* 2H-WSe2: PBE+D3(BJ) unit-cell volume 119.1 Å³, number of formula units Z 2
* Li2Ni3RuO8 in C2/m, monoclinic: r2SCAN+U unit-cell volume 278.0 Å³, number of atoms in the cell 28
* Y2MnGe3 in Pmm2, orthorhombic: r²SCAN unit-cell volume 125.3 Å³, number of atoms in the cell 6
* Mg3SiO in Pm-3m, cubic: DFT-LDA unit-cell volume 71.02 Å³, number of formula units Z 1